First-principles data

## cubic ZrIr (No. 221)
revTPSS results
Ir spin magnetic moment ms: 0.00 Bohr magnetons